formula & symmetry & case & theory & remark & result & measured \\
\hline
tetragonal WPt2Cu & P4/mmm, tetragonal & - & PBEsol & - & lowest optical-branch frequency at the BZ center (negative for an imaginary mode) 101.0 cm⁻¹ & - \\
monoclinic Li3Ag3CuF8 & C2/m, monoclinic & - & r²SCAN shifted to the HSE06 gap & - & refractive index at 589 nm nearly normal to the ab plane 1.63; index of refraction at 8° to the a-axis for a wavelength of 589 nm 1.65; index of refraction at 589 nm for light polarized almost perpendicular to the ac-plane 1.65 & - \\
2H-moly disulfide & - & - & r²SCAN+rVV10 & - & G-modulus 33.1 GPa; tensile modulus 82.7 GPa; lateral contraction ratio ν 0.25; crystal density 4.86 g/cm^3; inverse volume compressibility 34.8 GPa; AU 9.1 & Young's modulus 330 GPa (suspended thin sheets, average), density 4.9982 g/cm³ (molybdenite, 299 K, X-ray diffraction), bulk modulus 53.4 GPa \\
monoclinic Ag5GaAl6 & C2/m, monoclinic & - & r2SCAN & metallic, and in good metals electrons carry most of the heat & Pugh's ductility index (B/G) 2.80; longitudinal sound velocity vL 4.69 km s⁻¹; speed of sound (transverse waves) 2.31 km s⁻¹; mean acoustic wave velocity 2.59 km s⁻¹; Debye temperature TD 303 K; minimum lattice thermal conductivity κ_min 0.80 W m⁻¹ K⁻¹ & - \\
monoclinic Cd4HgS3Te2 & Cm, monoclinic & - & r2SCAN & - & enthalpy of formation -0.61 eV atom⁻¹ & - \\
Hf2FeRu & P4/mmm & - & r²SCAN with spin–orbit coupling & - & Fe orbital moment for magnetization along the c axis 0.017 μB & - \\
a-Ge26As5Te44Se25 & - & - & r²SCAN with HSE06's shift & a learned potential made the glass & refractive index (1550 nm) 3.698 & - \\
Cu3PSe4 & Pmn21 & neutral Se vacancy, site 2a at 0 0.15 0.62, Se-rich & r2SCAN & - & formation energy before geometry optimization 2.21 eV; net magnetic moment change Δμ 0.0 μB & - \\
HfFeB2 & Pnma & - & r2SCAN & - & G-modulus 166 GPa; tensile modulus 394 GPa & - \\
I4/mcm Fe2B(001) on Pm-3m TbZn(100) & - & - & r²SCAN+rVV10 & - & ideal work of separation 4.35 J m-2; shortest interatomic distance across the interface 2.75 angstrom; Φ(Fe2B) − Φ(TbZn) 2.29 eV & - \\
hexagonal ZrTe(10-10) grown on cubic TmMg(100) & - & - & r²SCAN+rVV10 & - & ideal work of separation 1.88 J m-2; shortest interatomic distance across the interface 3.26 angstrom; Φ(ZrTe) − Φ(TmMg) 1.39 eV & - \\
orthorhombic Ba4Pd4Te3Se & Imm2, orthorhombic & (010)-plane biaxial strain: +3% & r2SCAN & without LO-TO splitting & highest Γ-point phonon frequency 132 cm⁻¹ & - \\
tetragonal MgIn9Ga2 & P4/mmm, tetragonal & Zn incorporated on the Ga sublattice, 1 of 4 replaced & SOGGA & - & DOS near EF (about ±0.4 eV) 0.424 states/eV per atom & - \\
MgZr3Ti & C2/m & - & r2SCAN & - & elastic tensor component C11 126 GPa; elastic tensor component C12 56.6 GPa; elastic tensor component C13 51.8 GPa; elastic tensor component C22 138 GPa; elastic tensor component C23 56.6 GPa; elastic tensor component C33 138 GPa & - \\
amorphous 83SnO2-17Al2O3 (mol%) & - & - & r²SCAN+rVV10 & a learned potential made the glass & harmonic specific heat at 100 K 0.159 J/g·K; harmonic specific heat at 150 K 0.249 J/g·K; harmonic specific heat at 200 K 0.323 J/g·K; harmonic specific heat at 250 K 0.380 J/g·K; harmonic specific heat at 300 K 0.423 J/g·K; harmonic specific heat at 400 K 0.479 J/g·K & - \\
rhombohedral KNbSe3 & R-3, rhombohedral & - & PBEsol & - & volume per atom 28.0 Å³ per atom & - \\
orthorhombic Sc3AuN & Imma, orthorhombic & - & r2SCAN & - & ε″ (interband, 0.5 eV) 21; ε″ (interband, 0.75 eV) 15; ε″ (interband, 1 eV) 16; ε″ (interband, 1.25 eV) 15; ε″ (interband, 1.5 eV) 13; ε″ (interband, 2 eV) 11 & - \\
MgCoGa & Imma & - & r2SCAN & - & abs. cross section per particle volume (small sphere in water, 400–700 nm) 16 μm²/μm³; abs. cross section per particle volume (small sphere in water, 700–1350 nm) 4.6 μm²/μm³ & - \\
monoclinic Sn3S5 & Cc, monoclinic & - & r²SCAN+rVV10 & - & crystal density 3.89 g/cm^3; decomposition energy ΔEd (compound minus competing phases) 152 meV atom⁻¹; cohesive energy 3.59 eV atom⁻¹ & - \\
monoclinic MgCd3S3Se & Cm, monoclinic & - & r²SCAN+D3(BJ) & - & mean clamped-ion dielectric constant 5.113; directionally averaged long-wavelength refractive index 2.261 & - \\
Al4SnSe7 & Pc & Se on Al's site, site 2a at 0 0.06 0 & r²SCAN+rVV10 with HSE06 band edges & - & zero-phonon line energy E_ZPL for capture of an electron by the defect with charge 0 1.77 eV; lattice relaxation energy for electron capture by the 0 charge state 0.44 eV; average phonon energy for electron capture in charge state 0 34 meV; classical barrier for electron capture by multiphonon emission at a center of charge 0 1.02 eV; Eem (radiative e⁻ capture, initial charge 0) 1.33 eV; free-to-bound emission linewidth at 300 K (electron capture in charge state 0) 0.38 eV & - \\
triclinic C5H12Cl2N4OZn & P-1, triclinic & - & r²SCAN+rVV10 & - & energy above the convex hull 205 meV atom⁻¹; cohesive energy 4.07 eV atom⁻¹; crystal density 1.83 g/cm^3 & - \\
trigonal La2Au6Ga & P-3m1, trigonal & - & r2SCAN & metallic, and in good metals electrons carry most of the heat & Pugh's ductility index (B/G) 4.62; longitudinal sound velocity vL 3.11 km s⁻¹; speed of sound (transverse waves) 1.27 km s⁻¹; mean acoustic wave velocity 1.44 km s⁻¹; Debye temperature TD 154 K; minimum lattice thermal conductivity κ_min 0.40 W m⁻¹ K⁻¹ & - \\
monoclinic Y6Bi3SbTe2 & C2/m, monoclinic & - & r²SCAN+rVV10 & - & Fermi-level density of states 0.31 per eV per atom & - \\